{"compound": "Rb2Y2SnS6", "space_group": "No. 12", "method": "r²SCAN+rVV10", "main component Vzz of the EFG tensor at Rb [×10²¹ V/m²]": -6.25, "rubidium electric field gradient (EFG) asymmetry parameter": 0.14, "Rb NQCC (absolute value) [MHz]": 20.2, "highest-frequency Rb NQR line [MHz]": 10.1, "main component Vzz of the EFG tensor at Y [×10²¹ V/m²]": 2.72, "yttrium electric field gradient (EFG) asymmetry parameter": 0.01}
{"compound": "L-antimony(III) oxyfluoride", "method": "r²SCAN and r²SCAN+rVV10", "ion-clamped dielectric constant": 3.86, "lattice contribution to the static dielectric constant": 15.4, "n": 1.96, "double refraction": 0.321, "normal-incidence reflectivity from ε∞": 0.106, "electronic polarizability [Å³ per formula unit]": 5.63}
{"compound": "SrPd2As2", "space_group": "No. 129", "method": "DFT (r2SCAN)", "mean Bader effective charge QB of Sr [e]": 1.44, "mean Bader effective charge QB of Pd [e]": -0.38, "mean Bader effective charge QB of As [e]": -0.34}
{"compound": "MgLu2IrO6", "space_group": "R-3", "method": "r²SCAN+rVV10", "theoretical band gap Eg [eV]": 0.00}
{"compound": "Au7GaAl2", "space_group": "C2/c", "method": "DFT (r2SCAN)", "DOS at the Fermi level [per eV per atom]": 0.26}
{"compound": "In (001)/BaNb4O6 (001)", "method": "r²SCAN+rVV10", "work of separation W_sep [J/m^2]": 0.826, "shortest interatomic distance across the interface [Å]": 2.74, "contact potential [eV]": 0.930}
{"compound": "a-HfO2–Al2O3–SiO2 (54.1 mol% HfO2, 17.6 mol% Al2O3, 28.2 mol% SiO2)", "method": "r²SCAN+rVV10", "remark": "a learned potential made the glass", "material density [g/cc]": 6.105, "Young's modulus [GPa]": 129.231, "cation coordination number (mean)": 5.284, "average bond length [Å]": 1.946, "formation energy per atom [eV/atom]": -3.369}
{"compound": "Ba3Ta6Si4O26", "space_group": "P-62m", "method": "DFT (r2SCAN)", "remark": "signs depend on the cell's orientation", "Pockels tensor component r11 [pm/V]": -0.61}
{"compound": "Ag2ZnSnTe4", "space_group": "I-4", "system": "interstitial H", "method": "r²SCAN+rVV10 with HSE06 band edges", "(+/-) charge transition level above the VBM [eV]": 0.60, "(+/-) charge transition level below the CBM [eV]": 0.28}
{"compound": "Cd2ZnTe3", "space_group": "No. 9", "system": "Cd self-interstitial (Cd(i))", "method": "r²SCAN+rVV10 with HSE06 band edges", "remark": "further charges may be stable", "unpaired electron count at charge +2": 0.00, "unpaired electron count at charge +1": 1, "unpaired electron count at charge 0": 0.00}
{"compound": "La2CoNiO6", "space_group": "No. 148", "system": "strained +1.2% in shear between [11-20] and [1-100]", "method": "DFT (r2SCAN)", "largest single-site spin moment (m_max) [μ_B]": 1.470, "E_strain [meV/atom]": 0.361, "stress in shear [GPa]": 0.852}
{"compound": "MnFeAlSi", "space_group": "No. 47", "method": "DFT (r2SCAN)", "number of 3p electrons per silicon atom in filled states": 3.1, "centroid of the occupied Si 3p PDOS (EF = 0) [eV]": -4.89}